First-principles data

Within vdW-DF2, L12 FeNi3 (Pm-3m, cubic) is found to have an elastic constant C33 of 220 GPa, an elastic constant C44 of 91.3 GPa and an elastic constant C66 of 91.3 GPa. When FeNi3 (Pm-3m) is measured, the C44 is 124 GPa (298 K).

the cubic LaSb(100)/MAX-phase Ti2AlN(10-10) interface was studied in r²SCAN+rVV10, where its work of separation W_sep equals 1.11 J m⁻², its shortest nearest-neighbor distance across the interface equals 2.71 Å and its work function difference (LaSb minus Ti2AlN) equals -0.279 eV.

TiOF2 (P4/mmm, tetragonal) was studied in DFT-PBEsol, where its average volume per atom equals 14.0 Å3/atom.

Ba2CeSbO6 (C2/m, monoclinic) was studied in r²SCAN+U shifted to the HSE06 gap, where its static refractive index n(0) equals 1.92, its electronic contribution to the dielectric constant equals 3.69, its refractive index at 589 nm equals 1.95, its long-wavelength Δn equals 0.012, its birefringence at 589 nm equals 0.013 and its reciprocal dispersive power equals 45.